r²SCAN run on orthorhombic BeSiN2 [Pna21] finished: dE_g/dT at 300 K = -0.28 meV/K, energy gap shift due to zero-point motion = -446 meV, ΔE_g at 300 K relative to the static-lattice gap = -478 meV, ΔE_g (0 K → 300 K) = -32 meV, average electronic dielectric constant = 4.30
r²SCAN run on Al4GaSb5 [No. 44] finished: constant-volume temperature coefficient of the bandgap at 300 K = -0.35 meV/K, explicit (electron-phonon) part of the zero-point shift of E_g = -42 meV, constant-volume vibrational band-gap renormalisation at 300 K = -122 meV
r²SCAN run on antifluorite Mg2Ge finished: lattice dilation term of the bandgap temperature coefficient at 300 K = 0.04 meV/K, lattice expansion contribution to the zero-point renormalization of the band gap = 6 meV, implicit (lattice dilation) shift of E_g at 300 K from its static-lattice value = 14 meV
r²SCAN run on Mg6SeS5 [No. 12] finished: constant-volume temperature coefficient of the bandgap at 300 K = -0.38 meV/K, explicit (electron-phonon) part of the zero-point shift of E_g = -188 meV, constant-volume vibrational band-gap renormalisation at 300 K = -247 meV
r²SCAN run on Ca2SeS [No. 166] finished: constant-volume temperature coefficient of the bandgap at 300 K = -0.35 meV/K, explicit (electron-phonon) part of the zero-point shift of E_g = -135 meV, constant-volume vibrational band-gap renormalisation at 300 K = -193 meV
r²SCAN run on Ga7InAs8 [No. 216] finished: lattice dilation term of the bandgap temperature coefficient at 300 K = -0.12 meV/K, lattice expansion contribution to the zero-point renormalization of the band gap = -27 meV, implicit (lattice dilation) shift of E_g at 300 K from its static-lattice value = -45 meV
r²SCAN run on B3 BeS finished: constant-volume temperature coefficient of the bandgap at 300 K = -0.32 meV/K, explicit (electron-phonon) part of the zero-point shift of E_g = -208 meV, constant-volume vibrational band-gap renormalisation at 300 K = -255 meV
r²SCAN run on TaLi7O6 [No. 146] finished: dE_g/dT at 300 K = -0.80 meV/K, energy gap shift due to zero-point motion = -880 meV, ΔE_g at 300 K relative to the static-lattice gap = -999 meV, ΔE_g (0 K → 300 K) = -119 meV, average electronic dielectric constant = 3.20
r²SCAN run on Cu2HgSiSe4 [Pmn21] finished: lattice dilation term of the bandgap temperature coefficient at 300 K = -0.09 meV/K, lattice expansion contribution to the zero-point renormalization of the band gap = -15 meV, implicit (lattice dilation) shift of E_g at 300 K from its static-lattice value = -33 meV
r²SCAN run on MgWO4 [P2/c] finished: constant-volume temperature coefficient of the bandgap at 300 K = -0.46 meV/K, explicit (electron-phonon) part of the zero-point shift of E_g = -543 meV, constant-volume vibrational band-gap renormalisation at 300 K = -603 meV
r²SCAN run on AuP [No. 74] finished: constant-volume temperature coefficient of the bandgap at 300 K = -0.53 meV/K, explicit (electron-phonon) part of the zero-point shift of E_g = -55 meV, constant-volume vibrational band-gap renormalisation at 300 K = -180 meV
r²SCAN run on Mg2SeS [No. 166] finished: dE_g/dT at 300 K = -0.48 meV/K, energy gap shift due to zero-point motion = -177 meV, ΔE_g at 300 K relative to the static-lattice gap = -259 meV, ΔE_g (0 K → 300 K) = -82 meV, average electronic dielectric constant = 5.30
r²SCAN run on Mo2SeS3 [P3m1] finished: constant-volume temperature coefficient of the bandgap at 300 K = -0.16 meV/K, explicit (electron-phonon) part of the zero-point shift of E_g = -34 meV, constant-volume vibrational band-gap renormalisation at 300 K = -65 meV
r²SCAN run on Ga2TeS2 [No. 109] finished: lattice dilation term of the bandgap temperature coefficient at 300 K = 0.01 meV/K, lattice expansion contribution to the zero-point renormalization of the band gap = 4 meV, implicit (lattice dilation) shift of E_g at 300 K from its static-lattice value = 10 meV